{"formula": "NiPd2Rb2S4", "sg": "Fmmm, orthorhombic", "xc": "r²SCAN", "r2SCAN gap without the coupling [eV]": 1.19}